First-principles data

Bi$_3$AsTe$_6$ in R3m | HSE06+SOC | thermopower of the undoped material at 300 K assuming DOS-proportional scattering -157 uV/K | thermopower of the undoped material at 600 K assuming DOS-proportional scattering -86 uV/K | thermopower of the undoped material at 900 K assuming DOS-proportional scattering -70 uV/K